DFT results

Nb-site Ti (TiNb) in ilmenite-type lithium niobate (R3̄, No. 148) was studied in r²SCAN with HSE06 band edges, where its no. of unpaired electrons for defect charge +2 equals 1, its no. of unpaired electrons for defect charge +1 equals 0.00 and its no. of unpaired electrons for defect charge -1 equals 0.00.
Within r²SCAN with HSE06 band edges, Ta-site Co (CoTa) in anosovite-type tantalum(V) nitride (4c (0, 0.2, 0.25)) (remark: further charges may be stable) is found to have a no. of unpaired electrons for defect charge +3 of 1, a no. of unpaired electrons for defect charge +2 of 0.00, a no. of unpaired electrons for defect charge -2 of 2 and a no. of unpaired electrons for defect charge -3 of 3.
W on La's site in La2WO6 (Pmn21) (site 4b at 0.16 0.01 0.51) was studied in r²SCAN with HSE06 band edges (remark: further charges may be stable), where its no. of unpaired electrons for defect charge +3 equals 0.00, its no. of unpaired electrons for defect charge +2 equals 1 and its no. of unpaired electrons for defect charge +1 equals 0.00.
Sn on As's site in As2Se3 (P-1) (site 2i at 0.06 0.13 0.16) was studied in r²SCAN+rVV10 with HSE06 band edges, where its no. of unpaired electrons for defect charge 0 equals 1 and its no. of unpaired electrons for defect charge -1 equals 0.00.
Within r²SCAN+rVV10 with HSE06 band edges, I vacancy in TmOI (P4/nmm) is found to have a no. of unpaired electrons for defect charge +1 of 0.00, a no. of unpaired electrons for defect charge 0 of 1 and a no. of unpaired electrons for defect charge -1 of 0.00.
F on O's site in NdOCl (P4/nmm) was studied in r²SCAN with HSE06 band edges, where its no. of unpaired electrons for defect charge +1 equals 0.00, its no. of unpaired electrons for defect charge 0 equals 1 and its no. of unpaired electrons for defect charge -1 equals 0.00.
Within r²SCAN with HSE06 band edges, Cd vacancy in MgCd2S3 (Imm2) (remark: further charges may be stable) is found to have a no. of unpaired electrons for defect charge +3 of 1, a no. of unpaired electrons for defect charge +2 of 0.00, a no. of unpaired electrons for defect charge -1 of 1 and a no. of unpaired electrons for defect charge -2 of 0.00.
In on Sb's site in Mg2InSbN4 (Pmn21) was studied in r²SCAN with HSE06 band edges, where its no. of unpaired electrons for defect charge +4 equals 0.00, its no. of unpaired electrons for defect charge +3 equals 1, its no. of unpaired electrons for defect charge +2 equals 0.00, its no. of unpaired electrons for defect charge 0 equals 2, its no. of unpaired electrons for defect charge -1 equals 1 and its no. of unpaired electrons for defect charge -2 equals 0.00.
Within r²SCAN with HSE06 band edges, a H interstitial defect (Hᵢ) in MgBaTe₂O₇ (Ama2, No. 40) is found to have a no. of unpaired electrons for defect charge +1 of 0.00, a no. of unpaired electrons for defect charge 0 of 1 and a no. of unpaired electrons for defect charge -1 of 0.00.
Within r²SCAN with HSE06 band edges, Zn-site Al (AlZn) in zinc diselenite (Pbcn, No. 60) is found to have a no. of unpaired electrons for defect charge +1 of 0.00, a no. of unpaired electrons for defect charge 0 of 1 and a no. of unpaired electrons for defect charge -1 of 0.00.
An O vacancy defect (VO) in TiHf₇O₁₆ (P1, No. 1) (1a site at (0.36, 0.12, 0.3)) was studied in r²SCAN with HSE06 band edges (remark: further charges may be stable), where its no. of unpaired electrons for defect charge +2 equals 0.00, its no. of unpaired electrons for defect charge +1 equals 1 and its no. of unpaired electrons for defect charge 0 equals 0.00.
Al-site Co (CoAl) in AlCd₂AgO₄ (I4̄2m, No. 121) was studied in r²SCAN with HSE06 band edges, where its no. of unpaired electrons for defect charge +1 equals 5 and its no. of unpaired electrons for defect charge 0 equals 4.
A native Sb interstitial (Sbᵢ) in GeSb₄S₇ (P2₁/m, No. 11) was studied in r²SCAN+rVV10 with HSE06 band edges (remark: further charges may be stable), where its no. of unpaired electrons for defect charge +3 equals 0.00, its no. of unpaired electrons for defect charge -1 equals 0.00 and its no. of unpaired electrons for defect charge -2 equals 1.
Within r²SCAN+rVV10 with HSE06 band edges, In-site Sn (SnIn) in In₂Se₂S (C2/m, No. 12) (atomic position 4i: 0.12, 0, 0.44) (remark: The perfect crystal gains by a distortion that a defect or a carrier set off in another calculation, so it is probably unstable at 0 K, and these numbers are for the undistorted form) is found to have a no. of unpaired electrons for defect charge +1 of 0.00, a no. of unpaired electrons for defect charge 0 of 1 and a no. of unpaired electrons for defect charge -1 of 0.00.
Within r²SCAN with HSE06 band edges, a Mo vacancy defect (VMo) in alpha-dibismuth trimolybdenum dodecaoxide (at (0.26, 0.13, 0.8) on a 4e lattice site) is found to have a no. of unpaired electrons for defect charge -6 of 0.00.
N vacancy in Zr2ON2 (P1) (site 1a at 0.49 0.8 0.52) was studied in r²SCAN with HSE06 band edges (remark: further charges may be stable), where its no. of unpaired electrons for defect charge +3 equals 0.00, its no. of unpaired electrons for defect charge +2 equals 1 and its no. of unpaired electrons for defect charge +1 equals 0.00.
Within r²SCAN+rVV10 with HSE06 band edges, In on Cd's site in MgCdSe2 (R3m) (remark: further charges may be stable) is found to have a no. of unpaired electrons for defect charge +1 of 0.00 and a no. of unpaired electrons for defect charge 0 of 1.
Within r²SCAN with HSE06 band edges, O vacancy in ScVO2(SeO3)2 (P21/c) (site 4e at 0.5 0.57 0.97) is found to have a no. of unpaired electrons for defect charge +2 of 0.00, a no. of unpaired electrons for defect charge +1 of 1, a no. of unpaired electrons for defect charge 0 of 0.00 and a no. of unpaired electrons for defect charge -1 of 1.
Nb on Mg's site in Mg4Nb2O9 (P-3c1) (site 4d at 1/3 2/3 0.31) was studied in r²SCAN with HSE06 band edges, where its no. of unpaired electrons for defect charge +3 equals 0.00, its no. of unpaired electrons for defect charge +2 equals 1, its no. of unpaired electrons for defect charge +1 equals 0.00, its no. of unpaired electrons for defect charge 0 equals 1, its no. of unpaired electrons for defect charge -1 equals 0.00 and its no. of unpaired electrons for defect charge -2 equals 1.
Se-site N (NSe) in Ga₂Cu₂SeS₃ (C2, No. 5) was studied in r²SCAN with HSE06 band edges, where its no. of unpaired electrons for defect charge 0 equals 1 and its no. of unpaired electrons for defect charge -1 equals 0.00.
A Ca vacancy defect (VCa) in Li₄CaB₂O₆ (Pnnm, No. 58) was studied in r²SCAN with HSE06 band edges (remark: further charges may be stable), where its no. of unpaired electrons for defect charge -1 equals 1 and its no. of unpaired electrons for defect charge -2 equals 0.00.
S-site N (NS) in Ga₂Zn₃CdAg₂S₈ (P1, No. 1) (1a site at (0.85, 0.82, 0.74)) was studied in r²SCAN with HSE06 band edges, where its no. of unpaired electrons for defect charge 0 equals 1 and its no. of unpaired electrons for defect charge -1 equals 0.00.
Within r²SCAN with HSE06 band edges, a Hf vacancy defect (VHf) in ZrHf₇O₁₆ (P1̄, No. 2) (atomic position 2i: 0.33, 0.09, 0.97) is found to have a no. of unpaired electrons for defect charge +2 of 0.00, a no. of unpaired electrons for defect charge 0 of 0.00, a no. of unpaired electrons for defect charge -3 of 1 and a no. of unpaired electrons for defect charge -4 of 0.00.
Within r²SCAN with HSE06 band edges, interstitial Ca in CaCo2O4 (Pnma) (remark: further charges may be stable) is found to have a no. of unpaired electrons for defect charge +2 of 0.00, a no. of unpaired electrons for defect charge +1 of 1 and a no. of unpaired electrons for defect charge 0 of 0.00.
Within r²SCAN+rVV10 with HSE06 band edges, Ac-site Mg (MgAc) in ZrAc₂Cs₂Se₆ (C2/m, No. 12) is found to have a no. of unpaired electrons for defect charge +3 of 0.00, a no. of unpaired electrons for defect charge +1 of 0.00, a no. of unpaired electrons for defect charge 0 of 1 and a no. of unpaired electrons for defect charge -1 of 0.00.
A native Si interstitial (Siᵢ) in 3C-silicon carbide (F4̄3m, No. 216) was studied in r²SCAN with HSE06 band edges (remark: further charges may be stable), where its no. of unpaired electrons for defect charge +4 equals 0.00, its no. of unpaired electrons for defect charge +3 equals 1, its no. of unpaired electrons for defect charge +2 equals 0.00 and its no. of unpaired electrons for defect charge 0 equals 0.00.
Within r²SCAN with HSE06 band edges, a native Ti interstitial (Tiᵢ) in hexagonal barium titanate (remark: further charges may be stable; The perfect crystal gains by a distortion that a defect or a carrier set off in another calculation, so it is probably unstable at 0 K, and these numbers are for the undistorted form) is found to have a no. of unpaired electrons for defect charge +4 of 0.00 and a no. of unpaired electrons for defect charge +3 of 1.
Within r²SCAN with HSE06 band edges, a native O interstitial (Oᵢ) in NbBaSbO₆ (P3̄1c, No. 163) is found to have a no. of unpaired electrons for defect charge +3 of 1, a no. of unpaired electrons for defect charge +2 of 0.00, a no. of unpaired electrons for defect charge +1 of 1, a no. of unpaired electrons for defect charge 0 of 0.00 and a no. of unpaired electrons for defect charge -2 of 0.00.
A native O interstitial (Oᵢ) in α-alumina was studied in r²SCAN with HSE06 band edges (remark: further charges may be stable), where its no. of unpaired electrons for defect charge +1 equals 1, its no. of unpaired electrons for defect charge 0 equals 0.00 and its no. of unpaired electrons for defect charge -2 equals 0.00.
An Ag vacancy defect (VAg) in AgIrS₂O₈ (C2/m, No. 12) was studied in r²SCAN with HSE06 band edges (remark: further charges may be stable), where its no. of unpaired electrons for defect charge 0 equals 1 and its no. of unpaired electrons for defect charge -1 equals 0.00.
Within r²SCAN with HSE06 band edges, a native Ba interstitial (Baᵢ) in BaSiN₂ (Cmce, No. 64) (remark: further charges may be stable) is found to have a no. of unpaired electrons for defect charge +2 of 0.00, a no. of unpaired electrons for defect charge +1 of 1 and a no. of unpaired electrons for defect charge 0 of 2.
Within r²SCAN with HSE06 band edges, a Be vacancy defect (VBe) in Be₂ZnS₃ (Fdd2, No. 43) (8a site at (0, 0, 0.5)) (remark: further charges may be stable) is found to have a no. of unpaired electrons for defect charge +2 of 0.00, a no. of unpaired electrons for defect charge 0 of 0.00, a no. of unpaired electrons for defect charge -1 of 1 and a no. of unpaired electrons for defect charge -2 of 0.00.